First-principles data

Calculations on RuIr (P4/mmm) (at the lattice parameters of NbIr) with MACE-MPA-0 (machine-learned potential) yield a C44 of 181.9 GPa, a Poisson's ratio (Voigt–Reuss–Hill average) of 0.155, a longitudinal acoustic velocity (polycrystalline average) of 4.895 km/s, a polycrystalline shear wave velocity of 3.129 km/s and a ΘD (elastic) of 404.4 K.
With GGA-PBEsol, we obtain for RuNbCN (R3m) a C44 of 23.29 GPa and a Poisson's ratio (Voigt–Reuss–Hill average) of 0.374.
Calculations on B2 CoGa with GGA-PBEsol yield a C44 of 123.3 GPa, a Poisson's ratio (Voigt–Reuss–Hill average) of 0.334, a longitudinal acoustic velocity (polycrystalline average) of 5.695 km/s, a polycrystalline shear wave velocity of 2.841 km/s and a ΘD (elastic) of 421.0 K.
Calculations on LiGa₂ (Fm3̄m) (at the lattice parameters of AuGa₂) with GGA-PBEsol yield a C44 of 1.22 GPa, a Drude plasma energy ħω_p averaged over directions of 8.901 eV, a directionally averaged resistivity–mean free path product of 7.493 10⁻¹⁶ Ω m², a Poisson's ratio (Voigt–Reuss–Hill average) of 0.478, a longitudinal acoustic velocity (polycrystalline average) of 2.419 km/s and a polycrystalline shear wave velocity of 0.493 km/s.